A neutral As-on-S antisite defect (As_S) in a sheet of SiAsS (calculated in a cell of 36 atoms) was studied in r2SCAN, where its calculated gap between filled and empty levels equals 0.853 eV.
Within HSE06+D3(BJ), P substituting for Se (site 5 of 5) in Ga8Te3Se5 [P3m1] (20% P) is found to have a calculated gap between filled and empty levels of 0.000 eV.
Within HSE06, Sc3BPb [R-3m] is found to have a calculated gap between filled and empty levels of 0.000 eV.
Li substituting for Cu (site 1 of 2) in BaCu3O4 [Cmmm] (16.7% Li) was studied in HSE06 (remark: doubtful: the k-points may have missed a band edge, or a crossing of bands), where its calculated gap between filled and empty levels equals 0.265 eV.
Nb8AsP7 [P1] was studied in r2SCAN, where its calculated gap between filled and empty levels equals 0.000 eV.
Bi substituting for Te in Ag2ZnSnS3Te [P1] (1 in 5) was studied in HSE06, where its calculated gap between filled and empty levels equals 0.608 eV, its net spin moment of the cell equals 1 μB and its largest spin moment on one atom equals 0.287 μB.
The neutral H interstitial (H_i) in Ga3NPAs [P3m1] (calculated in a cell of 48 atoms) was studied in MS-B86bl (remark: doubtful: the moment doesn't fit the electron count, so bands are partly filled on this k-mesh), where its calculated gap between filled and empty levels equals 0.000 eV.
P substituting for Se (site 2 of 3) in Ba2GeSe4 [P21/m] (1 in 16) was studied in PBEsol, where its calculated gap between filled and empty levels equals 0.450 eV.